PET-OMAD-S (machine-learned potential) predicts that LiCuAlGaSe4 in C2 has a cell volume of 350.3 Å³, a number of formula units Z of 2 and a volume per atom of 21.90 Å³. PET-OMat-S (machine-learned potential) gives hexagonal-diamond germanium a cell volume of 95.85 Å³ and a number of atoms in the cell of 4. DFT (r2SCAN) gives Zr3NbNi2N in Fd-3m a cell volume of 1733 Å³, a number of atoms in the cell of 112 and a volume per atom of 15.47 Å³. DFT-PBE gives Sc2Si in Fm-3m a cell volume (12 atoms) of 263.8 Å³. PET-MAD-S 1.6 (machine-learned potential) predicts that cubic vanadium monocarbide has a cell volume of 71.19 Å³ and a number of atoms in the cell of 8. DFT (r2SCAN) predicts that AgAu6In in P-6m2 has a cell volume (Z = 1) of 143.3 Å³. DFT-PBEsol predicts that BaGa in C2/m has a cell volume (8 atoms) of 297.4 Å³ and a volume per atom of 37.18 Å³. DFT (r2SCAN) predicts that K2Ni12As7 in P-6 has a cell volume of 295.1 Å³, a number of formula units Z of 1 and a volume per atom of 14.05 Å³.